crystal & symmetry & theory & result \\
\hline
In$_2$Li$_2$GeSe$_6$ & Cc, monoclinic & r2SCAN+rVV10 & volume of the unit cell (44 atoms) 1134 Å³; volume per atom 25.77 Å³ \\
Cr$_2$SiB$_2$ & Pmmn, orthorhombic & r²SCAN & volume of the conventional unit cell (Z = 2) 90.20 Å³ \\
VAgRb$_2$Se$_4$ & Fddd, orthorhombic & r2SCAN+rVV10 & conventional cell volume 1928 Å³; number of atoms in the cell 64 \\
InPt$_2$K$_2$ & P$\bar{3}$m1, trigonal & r2SCAN+rVV10 & conventional cell volume (Z = 1) 132.1 Å³ \\
InAgNi & F$\bar{4}$3m, cubic & r²SCAN & unit cell volume (12 atoms) 219.4 Å³ \\
Sc$_5$Si$_3$ & P6$_3$/mcm, hexagonal & DFT-LDA & volume of the conventional unit cell (16 atoms) 296.2 Å³; volume per atom 18.51 Å³ \\
GaInP$_2$ & P3m1, trigonal & PET-MAD-S 1.6 (machine-learned potential) & cell volume V 275.4 Å³; number of formula units Z 3; volume per atom 22.95 Å³ \\
TaTiLaO$_6$ & P312, trigonal & HSE & unit cell volume (9 atoms) 121.2 Å³; volume per atom 13.47 Å³ \\
Zn$_7$Hf$_3$Sr$_2$ & P$\bar{3}$m1, trigonal & r2SCAN+rVV10 & cell volume V 534.7 Å³; number of formula units Z 2 \\
MnPdH3 & C2/c & r²SCAN & cell volume V (Z = 4) 167.0 Å³ \\
Cu$_2$Pt$_3$Ba & P6/mmm, hexagonal & MACE-MPA-0 (machine-learned potential) & unit cell volume (Z = 1) 111.3 Å³ \\
MgYAu2Cd2 & P-3m1 & r²SCAN & unit cell volume 126.9 Å³; number of atoms in the cell 6; volume per atom 21.16 Å³ \\
Rb2Ag2ZrS4 & C222 & r2SCAN+rVV10 & unit cell volume 484.6 Å³; number of atoms in the cell 18; volume per atom 26.92 Å³ \\
Ta$_2$Ti$_3$Ge$_3$ & P6$_3$/mcm, hexagonal & r²SCAN & unit cell volume (Z = 2) 266.7 Å³ \\
Li$_4$AlZrSi$_2$O$_{12}$P & Cc, monoclinic & r²SCAN & conventional cell volume 930.7 Å³; number of formula units Z 4; volume per atom 11.08 Å³ \\
InCuAuHf & F$\bar{4}$3m, cubic & r²SCAN & cell volume V 283.3 Å³; number of formula units Z 4; volume per atom 17.70 Å³ \\
InSiAsS & R3m, rhombohedral & r2SCAN+rVV10 & volume of the conventional unit cell (hexagonal axes) 295.1 Å³; number of formula units Z 3; volume per atom 24.59 Å³ \\
WHfLi$_2$O$_6$ & R3, rhombohedral & HSE & unit-cell volume (hexagonal axes, 30 atoms) 318.6 Å³; volume per atom 10.62 Å³ \\
W2B & I4/m & r²SCAN & conventional cell volume 147.2 Å³; number of formula units Z 4 \\
In$_2$Co$_4$K & I4/mcm, tetragonal & GGA-PBE & unit cell volume 527.5 Å³; number of formula units Z 4 \\
orthorhombic CuAl2SbO6 & Pna2_1, #33 & r2SCAN+rVV10 & unit cell volume 416.8 Å³; number of formula units Z 4; volume per atom 10.42 Å³ \\
CdSr$_2$Sb$_2$ & Cmc2$_1$, orthorhombic & B3LYP+SOC & unit cell volume (20 atoms) 714.4 Å³ \\
BaCl$_2$ & P$\bar{6}$2m, hexagonal & SevenNet-l3i5+D3(BJ) (machine-learned potential) & conventional cell volume (Z = 3) 263.4 Å³; volume per atom 29.27 Å³ \\
NiCo$_4$Fe$_4$Pd & P4mm, tetragonal & SevenNet-l3i5 (machine-learned potential) & unit cell volume 120.2 Å³; number of atoms in the cell 10 \\